crystal, symmetry, case, method, result
cubic spinel ZnGa2O4, -, -, LDA (VWN), calculated band gap 2.51 eV
WCSi, I4mm, -, revPBE, enthalpy of formation 0.47 eV per atom
BaCN2, R-3m, -, DD-RSH-CAM with spin-orbit coupling, calculated band gap 5.51 eV
BiInTe3, R3m, -, r2SCAN+rVV10, magnetization M 0.00 μB per atom
AcCu3Tc4O12, Im-3, -, DFT-r2SCAN, magnetization M 0.00 μB per atom
CrV3Se3S, P1, -, DFT-r2SCAN, theoretical density 5.50 g/cm^3; energy above the convex hull of competing phases 42 meV per atom; cohesion energy 4.50 eV per atom
K3Ir4As4, I-43m, "(110) surface, another cut", r2SCAN+rVV10, γ_surf 0.97 J m-2
TlCoO2, I-42d, -, r2SCAN+U, theoretical density 7.79 g/cm^3; energy above the convex hull of competing phases 153 meV per atom